[r2SCAN] Cu2Sn in Fd-3m: interband imaginary permittivity ε″ at 3 eV = 11, interband imaginary permittivity ε″ at 5 eV = 6.7
[r2SCAN+rVV10] LaZr4Se8 in R-3m: interband imaginary permittivity ε″ at 3 eV = 3.7, interband imaginary permittivity ε″ at 5 eV = 8.7
[r2SCAN] Zr2Pd4In3 in P-3m1: interband imaginary permittivity ε″ at 3 eV = 16, interband imaginary permittivity ε″ at 5 eV = 9.6
[r2SCAN] Sc4InC2Bi in P-6m2: interband imaginary permittivity ε″ at 3 eV = 9.0, interband imaginary permittivity ε″ at 5 eV = 8.1
[r2SCAN+rVV10] La4SnAs2S in P2/m: interband imaginary permittivity ε″ at 0.5 eV = 23, interband imaginary permittivity ε″ at 0.75 eV = 20, interband imaginary permittivity ε″ at 1 eV = 14, interband imaginary permittivity ε″ at 1.25 eV = 10, interband imaginary permittivity ε″ at 1.5 eV = 9.2, interband imaginary permittivity ε″ at 2 eV = 7.5
[r2SCAN] CaAgSn in P-6m2: interband imaginary permittivity ε″ at 3 eV = 8.5, interband imaginary permittivity ε″ at 5 eV = 5.9
[r2SCAN] Ba2Pd6BP in R-3m: interband imaginary permittivity ε″ at 3 eV = 9.5, interband imaginary permittivity ε″ at 5 eV = 5.8
[r2SCAN] Nb7Pt in R-3m: interband imaginary permittivity ε″ at 0.5 eV = 124, interband imaginary permittivity ε″ at 0.75 eV = 85, interband imaginary permittivity ε″ at 1 eV = 65, interband imaginary permittivity ε″ at 1.25 eV = 49, interband imaginary permittivity ε″ at 1.5 eV = 38, interband imaginary permittivity ε″ at 2 eV = 29
[r2SCAN] Sr2Zn3AlSi4 in P-4m2: interband imaginary permittivity ε″ at 0.5 eV = 12, interband imaginary permittivity ε″ at 0.75 eV = 16, interband imaginary permittivity ε″ at 1 eV = 18, interband imaginary permittivity ε″ at 1.25 eV = 14, interband imaginary permittivity ε″ at 1.5 eV = 14, interband imaginary permittivity ε″ at 2 eV = 15
[r2SCAN] Ca2PtAs2 in C2/m: interband imaginary permittivity ε″ at 3 eV = 11, interband imaginary permittivity ε″ at 5 eV = 7.1
[r2SCAN] Sc2Co3Al in P6_3/mmc: interband imaginary permittivity ε″ at 0.5 eV = 89, interband imaginary permittivity ε″ at 0.75 eV = 52, interband imaginary permittivity ε″ at 1 eV = 37, interband imaginary permittivity ε″ at 1.25 eV = 35, interband imaginary permittivity ε″ at 1.5 eV = 32, interband imaginary permittivity ε″ at 2 eV = 20
[r2SCAN] CoRu2Ga3 in P4/mmm: interband imaginary permittivity ε″ at 3 eV = 12, interband imaginary permittivity ε″ at 5 eV = 6.4
[r2SCAN] Ti2TaNb8 in C2/m: interband imaginary permittivity ε″ at 3 eV = 18, interband imaginary permittivity ε″ at 5 eV = 17
[r2SCAN] Ba2Mg6Zn3 in P-62m: interband imaginary permittivity ε″ at 0.5 eV = 99, interband imaginary permittivity ε″ at 0.75 eV = 57, interband imaginary permittivity ε″ at 1 eV = 41, interband imaginary permittivity ε″ at 1.25 eV = 29, interband imaginary permittivity ε″ at 1.5 eV = 17, interband imaginary permittivity ε″ at 2 eV = 7.7
[r2SCAN] ZrAl5 in Cmmm: interband imaginary permittivity ε″ at 0.5 eV = 77, interband imaginary permittivity ε″ at 0.75 eV = 59, interband imaginary permittivity ε″ at 1 eV = 44, interband imaginary permittivity ε″ at 1.25 eV = 43, interband imaginary permittivity ε″ at 1.5 eV = 38, interband imaginary permittivity ε″ at 2 eV = 28
[r2SCAN] MnGe in P6/mmm: interband imaginary permittivity ε″ at 0.5 eV = 24, interband imaginary permittivity ε″ at 0.75 eV = 18, interband imaginary permittivity ε″ at 1 eV = 17, interband imaginary permittivity ε″ at 1.25 eV = 20, interband imaginary permittivity ε″ at 1.5 eV = 20, interband imaginary permittivity ε″ at 2 eV = 22
[r2SCAN] La2Zn15In2 in R-3m: interband imaginary permittivity ε″ at 0.5 eV = 60, interband imaginary permittivity ε″ at 0.75 eV = 48, interband imaginary permittivity ε″ at 1 eV = 49, interband imaginary permittivity ε″ at 1.25 eV = 47, interband imaginary permittivity ε″ at 1.5 eV = 48, interband imaginary permittivity ε″ at 2 eV = 42
[r2SCAN] AgZnGa2 in C2/c: interband imaginary permittivity ε″ at 0.5 eV = 124, interband imaginary permittivity ε″ at 0.75 eV = 92, interband imaginary permittivity ε″ at 1 eV = 61, interband imaginary permittivity ε″ at 1.25 eV = 53, interband imaginary permittivity ε″ at 1.5 eV = 47, interband imaginary permittivity ε″ at 2 eV = 30
[r2SCAN] KLi4Pd3F12 in Im-3: interband imaginary permittivity ε″ at 3 eV = 0.33, interband imaginary permittivity ε″ at 5 eV = 0.90
[r2SCAN] CuAu6Sb in P4/mmm: interband imaginary permittivity ε″ at 0.5 eV = 108, interband imaginary permittivity ε″ at 0.75 eV = 85, interband imaginary permittivity ε″ at 1 eV = 52, interband imaginary permittivity ε″ at 1.25 eV = 35, interband imaginary permittivity ε″ at 1.5 eV = 20, interband imaginary permittivity ε″ at 2 eV = 13
[r2SCAN] BaPt4Al6 in P-6m2: interband imaginary permittivity ε″ at 3 eV = 9.4, interband imaginary permittivity ε″ at 5 eV = 7.6
[r2SCAN] TiFeRh4Zn2 in P4/mmm: interband imaginary permittivity ε″ at 0.5 eV = 22, interband imaginary permittivity ε″ at 0.75 eV = 30, interband imaginary permittivity ε″ at 1 eV = 41, interband imaginary permittivity ε″ at 1.25 eV = 37, interband imaginary permittivity ε″ at 1.5 eV = 32, interband imaginary permittivity ε″ at 2 eV = 28
[r2SCAN] Sr2ZnSn2 in C2/m: interband imaginary permittivity ε″ at 0.5 eV = 12, interband imaginary permittivity ε″ at 0.75 eV = 15, interband imaginary permittivity ε″ at 1 eV = 13, interband imaginary permittivity ε″ at 1.25 eV = 15, interband imaginary permittivity ε″ at 1.5 eV = 18, interband imaginary permittivity ε″ at 2 eV = 22
[r2SCAN] LaCu3Zn2 in Cmmm: interband imaginary permittivity ε″ at 3 eV = 8.9, interband imaginary permittivity ε″ at 5 eV = 7.8
[r2SCAN] NdMg2 in Fd-3m: interband imaginary permittivity ε″ at 0.5 eV = 97, interband imaginary permittivity ε″ at 0.75 eV = 52, interband imaginary permittivity ε″ at 1 eV = 44, interband imaginary permittivity ε″ at 1.25 eV = 31, interband imaginary permittivity ε″ at 1.5 eV = 18, interband imaginary permittivity ε″ at 2 eV = 11
[r2SCAN] Hf4CuSi in P4/mcc: interband imaginary permittivity ε″ at 0.5 eV = 78, interband imaginary permittivity ε″ at 0.75 eV = 57, interband imaginary permittivity ε″ at 1 eV = 41, interband imaginary permittivity ε″ at 1.25 eV = 27, interband imaginary permittivity ε″ at 1.5 eV = 20, interband imaginary permittivity ε″ at 2 eV = 19
[r2SCAN] Ba2NiSn3 in Fmmm: interband imaginary permittivity ε″ at 3 eV = 9.3, interband imaginary permittivity ε″ at 5 eV = 6.3
[r2SCAN] Ba2Ga3Al4Sn in P-4m2: interband imaginary permittivity ε″ at 3 eV = 18, interband imaginary permittivity ε″ at 5 eV = 5.0
[r2SCAN] YCuBC in P4/nmm: interband imaginary permittivity ε″ at 0.5 eV = 25, interband imaginary permittivity ε″ at 0.75 eV = 17, interband imaginary permittivity ε″ at 1 eV = 10, interband imaginary permittivity ε″ at 1.25 eV = 12, interband imaginary permittivity ε″ at 1.5 eV = 17, interband imaginary permittivity ε″ at 2 eV = 14
[r2SCAN] Hf6RhSe2 in P-62m: interband imaginary permittivity ε″ at 0.5 eV = 51, interband imaginary permittivity ε″ at 0.75 eV = 48, interband imaginary permittivity ε″ at 1 eV = 39, interband imaginary permittivity ε″ at 1.25 eV = 29, interband imaginary permittivity ε″ at 1.5 eV = 35, interband imaginary permittivity ε″ at 2 eV = 23
[r2SCAN] PtCu4Ga in P-3m1: interband imaginary permittivity ε″ at 3 eV = 8.2, interband imaginary permittivity ε″ at 5 eV = 6.7
[r2SCAN] CaBi2NbO8 in Cmmm: interband imaginary permittivity ε″ at 0.5 eV = 1.9, interband imaginary permittivity ε″ at 0.75 eV = 1.2, interband imaginary permittivity ε″ at 1 eV = 1.5, interband imaginary permittivity ε″ at 1.25 eV = 0.71, interband imaginary permittivity ε″ at 1.5 eV = 0.22, interband imaginary permittivity ε″ at 2 eV = 0.47